PET-MAD-S 1.6 (machine-learned potential) predicts that Hf6Al2CN [C2/m, No. 12] has a cell volume V of 338.2 Å³ and a number of atoms in the cell of 20. PBEsol gives titanium platinum silicide (TiPtSi2) [Pmn2_1, No. 31] a cell volume V of 113.3 Å³ and a number of atoms in the cell of 8. r2SCAN+SOC predicts that PdZn3 [P63/mmc] has a cell volume V (Z = 2) of 110.9 Å³. r2SCAN+SOC gives CrB-type YCo [Cmcm, No. 63] a cell volume V (8 atoms) of 160.8 Å³. r2SCAN gives Li6SiS4I2 [Cc, No. 9] a cell volume V (52 atoms) of 1158 Å³. r2SCAN predicts that lanthanum yttrium oxide (La3YO6) [C2/m, No. 12] has a cell volume V of 628.0 Å³ and a number of atoms in the cell of 40. HSE06 gives Mg2HgC3N6 [C2/m, No. 12] a cell volume V of 285.9 Å³ and a number of atoms in the cell of 24. r2SCAN predicts that indium gallium phosphide (InGaP2) [Pna2_1, No. 33] has a cell volume V of 365.3 Å³ and a number of formula units Z of 4. r2SCAN+rVV10 gives Sr2RhAl intermetallic [R3m, No. 160] a cell volume V (hexagonal axes) of 393.0 Å³ and a number of formula units Z of 3. HISS gives La2LuY3Bi6 intermetallic [C2/m, No. 12] a cell volume V (24 atoms) of 789.3 Å³ and a volume per atom of 32.89 Å³. r2SCAN+rVV10 gives La2TiN2S2 [Fmm2, No. 42] a cell volume V (Z = 4) of 490.6 Å³ and a volume per atom of 17.52 Å³. r2SCAN0 gives zinc blende CdSe a cell volume V of 228.2 Å³ and a number of formula units Z of 4. GFN1-xTB (tight binding) gives gamma-CuI [F-43m] a cell volume V of 237.5 Å³ and a number of atoms in the cell of 8. MACE-MPA-0 (machine-learned potential) predicts that chromium niobium nitride (CrNbN2) [R-3m, No. 166] has a cell volume V (hexagonal axes, Z = 3) of 116.4 Å³ and a volume per atom of 9.700 Å³. vdW-DF-cx gives barium lanthanum telluride (BaLaTe2) [R-3m, No. 166] a cell volume V (hexagonal axes) of 442.9 Å³ and a number of formula units Z of 3. r2SCAN+U+rVV10 gives FeAuBr3Cl [P1, No. 1] a cell volume V of 178.1 Å³ and a number of atoms in the cell of 6. PBE gives LiCrSSe [R3m, No. 160] a cell volume V (hexagonal axes) of 207.2 Å³ and a number of atoms in the cell of 12. PBE predicts that SiGe2N4 [P2_1/m, No. 11] has a cell volume V (Z = 2) of 167.9 Å³. PBEsol predicts that LaPd2 intermetallic [Fd-3m, No. 227] (remark: doubtful: two programs disagree under PBEsol) has a cell volume V (24 atoms) of 465.2 Å³. r2SCAN predicts that potassium lead neptunium oxide (K4PbNp3O12) [Im-3m, No. 229] has a cell volume V (40 atoms) of 648.0 Å³. MACE-MPA-0 (machine-learned potential) predicts that calcium zinc oxide (CaZnO2) [Cm, No. 8] has a cell volume V of 232.9 Å³ and a number of atoms in the cell of 16. PBEsol gives Cs2MgCdAsP [I212121] a cell volume V of 703.9 Å³ and a number of atoms in the cell of 24. LDA predicts that WZrS2Te2 [Pm, No. 6] has a cell volume V of 275.0 Å³ and a number of atoms in the cell of 12. BLYP gives barium gold germanide (Ba2Au3Ge) [Pmm2, No. 25] a cell volume V (6 atoms) of 181.4 Å³. PBEsol predicts that Lu2GaAlO6 [R3] (remark: doubtful) has a cell volume V (hexagonal axes) of 337.5 Å³ and a number of formula units Z of 3. HSE06 gives lanthanum cobalt germanide (LaCoGe6) [P4/mmm, No. 123] a cell volume V (Z = 1) of 154.2 Å³. RPBE predicts that SnO2 [I-42d] has a cell volume V of 275.2 Å³ and a number of atoms in the cell of 12. r2SCAN+D3(BJ) predicts that Sc2SiGeS6 [R3] has a cell volume V (hexagonal axes) of 640.5 Å³ and a number of formula units Z of 3. HISS predicts that calcium tin sulfide (Ca2SnS4) [Pbam, No. 55] has a cell volume V (14 atoms) of 316.2 Å³. HSE06 gives yttrium gallium sulfide (Y2GaS) [Cmcm, No. 63] a cell volume V (Z = 4) of 358.7 Å³. mBEEF gives Ba2H3Cl [P-3m1, No. 164] a cell volume V (6 atoms) of 129.0 Å³. LDA predicts that PH4Br [P4/nmm, No. 129] has a cell volume V of 137.5 Å³ and a number of formula units Z of 2.